NdPt$_{5}$ (#191)
functional: r²SCAN
λ$_{ep}$: 0.51
relative contribution of the three lowest phonon branches to λ: 35 %
superconducting critical temperature T$_{c}$ in the absence of 4f moments: 0.70 K
anisotropic superconducting T$_{c}$ neglecting 4f magnetic moments: 0.88 K
McMillan estimate of T$_{c}$ with the 4f electrons treated as non-magnetic: 0.80 K
T$_{c}$ (Allen-Dynes, no 4f moments): 0.82 K